Computed values

Ag₀.₂₂Ge₀.₁₉As₀.₂₉Se₀.₃ glass was studied in r2SCAN+rVV10 (remark: a learned potential made the glass), where its density ρ equals 5.807 g/cm3, its E-modulus equals 35.2 GPa, its average CN equals 3.97, its average bond length equals 2.595 Å and its formation energy equals -0.0144 eV/atom. Within r2SCAN+U, orthorhombic GdCrO₃ is found to have a density ρ of 7.63 g/cm3 and an energy above the convex hull of competing phases of -76 meV atom⁻¹. In the lab, it shows a density of 7.662 g/cm³ (perovskite, from unit-cell volume). r-BS was studied in rev-vdW-DF2, where its density ρ equals 2.61 g/cm3 and its energy above the convex hull of competing phases equals -59 meV atom⁻¹. Within r2SCAN+rVV10, Sc₃Sb₂Se (space group Immm, No. 71) is found to have a density ρ of 5.39 g/cm3, an energy above the convex hull of competing phases of 17 meV atom⁻¹, a cohesive energy of 4.86 eV/atom and a density of states at the Fermi energy of 0.36 per eV per atom. Ga₂AlAs₃ (space group Cm, No. 8) was studied in r2SCAN, where its density ρ equals 4.749 g/cm3, its mean NN distance equals 2.454 Å, its unit-cell edge length a equals 17.45 Å, its lattice parameter b equals 4.014 Å, its lattice parameter c equals 8.026 Å and its β angle of the conventional unit cell equals 103.3 °. Hg₃STe₂ (space group C2, No. 5) (ordered C2 structure with 48% unlike-atom pairs) was studied in HSE06, where its density ρ equals 7.423 g/cm3, its mean NN distance equals 2.521 Å, its unit-cell edge length a equals 21.81 Å, its lattice parameter b equals 4.749 Å, its lattice parameter c equals 8.210 Å and its β angle of the conventional unit cell equals 110.7 °. Zr₅Al₂C₃ (space group R3̄m, No. 166) was studied in r2SCAN, where its density ρ equals 5.48 g/cm3, its energy above the convex hull of competing phases equals 30 meV atom⁻¹, its cohesive energy equals 6.66 eV/atom and its density of states at the Fermi energy equals 0.26 per eV per atom. BaZn2(PO4)2 (space group P21/c) was studied in r2SCAN, where its density ρ equals 3.96 g/cm3, its energy above the convex hull of competing phases equals -35 meV atom⁻¹ and its cohesive energy equals 5.16 eV/atom. Within r2SCAN+U+rVV10, CrOF (space group Cmcm) (remark: elastically unstable) is found to have a density ρ of 3.83 g/cm3. amorphous La39Ti37Si24 oxide was studied in r2SCAN+rVV10 (remark: a learned potential made the glass), where its density ρ equals 4.672 g/cm3, its E-modulus equals 89.647 GPa, its average cation coordination equals 5.888, its average bond length equals 2.172 Å and its formation energy equals -3.463 eV/atom. Within r2SCAN+U, Cr₃B₇O₁₃F (space group F4̄3c, No. 219) is found to have a density ρ of 3.46 g/cm3. Within r2SCAN, InGa₂AlO₆ (space group C2/c, No. 15) is found to have a density ρ of 5.68 g/cm3, an energy above the convex hull of competing phases of 40 meV atom⁻¹ and a cohesive energy of 5.14 eV/atom. PtRh₅S₈ (space group F4̄3m, No. 216) was studied in r2SCAN, where its density ρ equals 6.74 g/cm3. KCuTe (space group P6₃/mmc, No. 194) was studied in r2SCAN, where its density ρ equals 4.46 g/cm3, its energy above the convex hull of competing phases equals -6 meV atom⁻¹ and its cohesive energy equals 3.05 eV/atom. Within r2SCAN, GeSnS4 (space group I-4) is found to have a density ρ of 3.352 g/cm3, a mean NN distance of 2.253 Å, a unit-cell edge length a of 5.799 Å, a lattice parameter c of 9.417 Å and a ⟨dNN⟩ (Sn site, 4-fold coordination) of 2.417 Å. Al2Te2S (space group P1) was studied in r2SCAN, where its density ρ equals 3.969 g/cm3, its mean NN distance equals 2.438 Å, its unit-cell edge length a equals 6.865 Å, its lattice parameter b equals 7.026 Å, its lattice parameter c equals 7.064 Å and its avg. distance from Te to its 2 NNs equals 2.594 Å.